DFT results

O6Pb2SnTi (No. 25) was studied in SevenNet-0 (machine-learned potential), where its unit-cell volume equals 137.7 Å³ and its number of atoms in the cell equals 10.
Al8Cu4Gd (No. 139) was studied in DFT (r2SCAN), where its volume of the unit cell equals 390.3 Å³, its number of formula units Z equals 2 and its volume per atom equals 15.01 Å³.
Hg4Zn4S5Se3 (Cm) was studied in Stillinger-Weber (force field), where its cell volume (32 atoms) equals 752.9 Å³ and its volume per atom equals 23.53 Å³.
Te (tellurium) (No. 221) was studied in PBE+D3, where its unit cell volume equals 32.10 Å³ and its number of atoms in the cell equals 1.
Within r²SCAN+SOC, BIn4P5 (No. 160) is found to have a cell volume V (hexagonal axes, 30 atoms) of 690.7 Å³.
Within LDA+U, Li2O4SrTi (No. 121) is found to have a unit cell volume (Z = 2) of 184.0 Å³.
CdSeO4·H2O (No. 14) was studied in DFT (r2SCAN), where its conventional cell volume equals 418.0 Å³ and its number of formula units Z equals 4.
Within DFT (r2SCAN), AgPt2Se4 (No. 227) is found to have a cell volume V (56 atoms) of 1249 Å³ and a volume per atom of 22.31 Å³.
body-centered cubic gold was studied in rSCAN, where its unit cell volume (2 atoms) equals 35.27 Å³.
Within DFT (PBEsol), AsPTa2 (No. 44) is found to have a cell volume of 130.3 Å³ and a number of formula units Z of 2.
Ir2CuAl6 (P-3m1) was studied in DFT (r2SCAN), where its unit cell volume (Z = 1) equals 148.3 Å³.
Within DFT (r2SCAN), Au4Ba (No. 12) is found to have a unit cell volume (Z = 2) of 245.4 Å³.
Within DFT (PBEsol), BiLiMgPt (No. 216) is found to have a volume of the unit cell of 290.6 Å³ and a number of atoms in the cell of 16.
Within DFT (r2SCAN), CuGa4Li3O24Si8 (No. 1) is found to have a conventional cell volume of 406.8 Å³, a number of formula units Z of 1 and a volume per atom of 10.17 Å³.
PbHgSe2 (P3m1) was studied in optB86b-vdW, where its conventional cell volume (4 atoms) equals 120.0 Å³.
SrC2N2Se2 (C2/c) was studied in SevenNet-l3i5 (machine-learned potential), where its unit cell volume (28 atoms) equals 629.1 Å³ and its volume per atom equals 22.47 Å³.
Within DFT (r2SCAN), ScSn12Sr3 (No. 123) is found to have a unit cell volume of 437.9 Å³, a number of formula units Z of 1 and a volume per atom of 27.37 Å³.
Within DFT (r2SCAN), Ge4Hf4Ta2TiZr (No. 25) is found to have a unit cell volume of 220.9 Å³ and a number of formula units Z of 1.
Within r²SCAN+rVV10, GeS (Pm) is found to have a unit-cell volume of 417.8 Å³ and a number of formula units Z of 10.
CoMnNiPd (No. 25) was studied in DFT (PBE), where its unit-cell volume equals 51.31 Å³ and its number of atoms in the cell equals 4.
CuPt-ordered AlInP2 was studied in TPSS, where its cell volume (hexagonal axes) equals 279.8 Å³ and its number of formula units Z equals 3.
SnSe2 (P-4m2) was studied in r²SCAN+D3(BJ), where its volume of the conventional unit cell equals 90.53 Å³ and its number of formula units Z equals 1.
BiW (No. 164) was studied in r²SCAN+rVV10, where its unit cell volume equals 2058 Å³ and its number of formula units Z equals 40.
Within DFT (r2SCAN), As7Ca2Fe12 (No. 6) is found to have a volume of the unit cell (21 atoms) of 312.5 Å³.